We ran HISS on ordered Ta0.5Nb0.5AsP (space group Pm, monoclinic) and found that its unit-cell volume (12 atoms) is 199.4 Å³. We ran r2SCAN on TaPt (space group Pmma, orthorhombic) and found that its unit-cell volume is 193.8 Å³ and its number of formula units Z is 6. We ran r2SCAN on Be3B6C2 (space group R-3c, rhombohedral) and found that its unit-cell volume (hexagonal axes) is 520.1 Å³ and its number of formula units Z is 6. We ran PET-OMAD-S (machine-learned potential) on GaBAs2 (space group P-4m2, tetragonal) and found that its unit-cell volume (Z = 1) is 71.21 Å³ and its volume per atom is 17.80 Å³. We ran r2SCAN+U+rVV10 on NiMn12Cl20F6 (space group P-3, trigonal) and found that its unit-cell volume is 823.7 Å³ and its number of atoms in the cell is 39. When LiCo3O6 (space group C2/m) is calculated with PBEsol, the unit-cell volume is 193.7 Å³ and the number of formula units Z is 2. When GdCoAl2 (space group Cmmm, orthorhombic) is calculated with MACE-MPA-0 (machine-learned potential), the unit-cell volume (16 atoms) is 295.8 Å³. When Mg2CoZn2Cu (space group C2/m, monoclinic) is calculated with optB86b-vdW, the unit-cell volume is 174.7 Å³ and the number of formula units Z is 2.